DFT results

| formula | symmetry | theory | remark | bulk modulus divided by modulus of rigidity | speed of longitudinal sound waves [km s⁻¹] | vt [km s⁻¹] | mean sound velocity vm [km s⁻¹] | Debye temperature (ΘD) [K] | κ_min [W m⁻¹ K⁻¹] |
|---|---|---|---|---|---|---|---|---|---|
| Mg3NiPd2 | No. 123 | r2SCAN meta-GGA | metallic, and in good metals electrons carry most of the heat | 3.23 | 4.75 | 2.22 | 2.50 | 302 | 0.84 |